{"formula": "Ti₂HfBi", "sg": "P4/mmm", "xc": "HSE12s", "volume of the unit cell (4 atoms) [Å³]": 79.42}
{"formula": "Hf₂Zr₂CN₃", "sg": "Pmm2", "xc": "DFT-PBEsol", "volume of the unit cell [Å³]": 94.59, "number of atoms in the cell": 8, "volume per atom [Å³]": 11.82}
{"formula": "Sc2Ru4GaSn", "sg": "P4/mmm", "xc": "vdW-DF2", "volume of the unit cell [Å³]": 136.2, "number of atoms in the cell": 8, "volume per atom [Å³]": 17.02}
{"formula": "perovskite strontium molybdate(IV)", "sg": "Pm3̄m", "xc": "DFT-PBEsol", "volume of the unit cell [Å³]": 61.86, "number of formula units Z": 1, "volume per atom [Å³]": 12.37}
{"formula": "barium pyrosulfate", "sg": "C2", "xc": "DFT (r2SCAN)", "volume of the unit cell [Å³]": 283.2, "number of atoms in the cell": 20}
{"formula": "LaPtAlO6", "sg": "P312", "xc": "DFT (r2SCAN)", "volume of the unit cell [Å³]": 116.3, "number of formula units Z": 1, "volume per atom [Å³]": 12.92}
{"formula": "LiMoN₂", "sg": "P6₃/mmc", "xc": "DFT (r2SCAN)", "volume of the unit cell (Z = 2) [Å³]": 76.00}
{"formula": "Fr₃CoF₆", "sg": "P1̄", "xc": "r2SCAN+U", "volume of the unit cell [Å³]": 220.2, "number of atoms in the cell": 10}
{"formula": "CdZn4S3Te2", "sg": "Imm2", "xc": "DFT-PBEsol", "volume of the unit cell [Å³]": 470.3, "number of atoms in the cell": 20, "volume per atom [Å³]": 23.52}
{"formula": "Bi₉Sb₄As₃", "sg": "R3̄m", "xc": "r2SCAN+rVV10", "volume of the unit cell (hexagonal axes) [Å³]": 1440, "number of formula units Z": 3}
{"formula": "LaMnSi₂", "sg": "Cmcm", "xc": "HSE12s", "volume of the unit cell [Å³]": 327.5, "number of formula units Z": 4}
{"formula": "HfV2Ga4", "sg": "I4/mmm", "xc": "SevenNet-l3i5 (machine-learned potential)", "volume of the unit cell [Å³]": 216.7, "number of formula units Z": 2, "volume per atom [Å³]": 15.48}